Simulation summary

[LDA] Al3BO6 in P2_1: unit-cell volume = 161.0 Å³, number of formula units Z = 2
[GGA-PBEsol] CsNa2TaS4 in I-42m: volume of the unit cell = 459.6 Å³, number of formula units Z = 2
[PET-OMat-S (machine-learned potential)] Mg2LaPt2 in I4/mmm: conventional cell volume = 214.6 Å³, number of formula units Z = 2
[r²SCAN] NaSrBiF6 in P3: unit cell volume = 123.4 Å³, number of formula units Z = 1
[r²SCAN] ZrTaV4 in F-43m: unit cell volume = 375.1 Å³, number of formula units Z = 4
[PET-OMat-S (machine-learned potential)] ScRh2Ag in P4/mmm: volume of the conventional unit cell = 64.22 Å³, number of formula units Z = 1
[GGA-PBE] V3FeCP2 in P-62m: volume of the unit cell = 239.6 Å³, number of atoms in the cell = 21
[r²SCAN+D3(BJ)] Mo4S5Se3 in P3m1: conventional cell volume = 225.7 Å³, number of atoms in the cell = 12, volume per atom = 18.81 Å³
[N12] ZrAu4Zn3 in P4/mmm: conventional cell volume (Z = 1) = 133.8 Å³
[r²SCAN+U] NiAuF6 in R-3: volume of the conventional unit cell (hexagonal axes) = 301.0 Å³, number of formula units Z = 3
[r²SCAN+rVV10] Bi7CoSb24Se48 in P1: cell volume (80 atoms) = 2265 Å³
[r²SCAN] Rh4SnSb in Pmc2_1: cell volume (12 atoms) = 190.8 Å³
[r²SCAN] ZrTiAs2O in C2/m: conventional cell volume = 369.6 Å³, number of atoms in the cell = 20, volume per atom = 18.48 Å³
[GGA-PBEsol] CaY2Se4 in Imma: unit cell volume (28 atoms) = 763.6 Å³
[r²SCAN+U] Y5V2O12 in P-1: cell volume V (19 atoms) = 241.9 Å³, volume per atom = 12.73 Å³
[r²SCAN+rVV10] BaAg4Te3 in P4/mmm: unit-cell volume (8 atoms) = 217.0 Å³
[r²SCAN+rVV10] RbLuHf2O6 in Pmc21: unit cell volume = 261.2 Å³, number of formula units Z = 2
[r²SCAN+rVV10] Tl2Pa2Se5 in Cmce: unit cell volume = 1003 Å³, number of atoms in the cell = 36, volume per atom = 27.86 Å³
[r²SCAN] MnBe2 in P6_3/mmc: volume of the conventional unit cell (12 atoms) = 112.2 Å³
[vdW-DF3-opt2] La4Hg3Ga in R-3m: unit-cell volume (hexagonal axes) = 679.3 Å³, number of atoms in the cell = 24
[MACE-MPA-0 (machine-learned potential)] B2NP in R3m: volume of the conventional unit cell (hexagonal axes, Z = 3) = 107.9 Å³
[r²SCAN] Pt2Ag4Au5 in C2/m: cell volume V = 372.0 Å³, number of formula units Z = 2, volume per atom = 16.91 Å³
[r²SCAN] HgGeWO6 in P312: cell volume (9 atoms) = 110.3 Å³
[PBE+D3(BJ)] AuSe2NbO7 in Cmcm: conventional cell volume = 624.6 Å³, number of formula units Z = 4
[PBE+D3(BJ)] CsMgBr3 in P6_3/mmc: volume of the conventional unit cell = 324.4 Å³, number of atoms in the cell = 10, volume per atom = 32.44 Å³
[r²SCAN+D4] AgI in Pc: volume of the conventional unit cell = 404.6 Å³, number of atoms in the cell = 12
[GGA-PBE] CuPt-ordered In0.5Al0.5P in R3m: conventional cell volume (hexagonal axes) = 282.2 Å³, number of atoms in the cell = 12, volume per atom = 23.51 Å³
[HSE] NbIr3Si4 in R3: unit cell volume (hexagonal axes) = 341.3 Å³, number of formula units Z = 3
[r²SCAN+rVV10] ordered SrSe0.75S0.25 in R-3m: volume of the conventional unit cell (hexagonal axes, 24 atoms) = 710.9 Å³
[r²SCAN+rVV10] Li2TaNbO6 in R3: cell volume V (hexagonal axes) = 312.6 Å³, number of atoms in the cell = 30
[LDA] Li4Ru3NiO8 in R-3m (remark: doubtful): unit-cell volume (hexagonal axes, Z = 3) = 410.9 Å³
[r²SCAN] Mg5RhPd5Pb in Pmmm: unit cell volume = 389.8 Å³, number of atoms in the cell = 24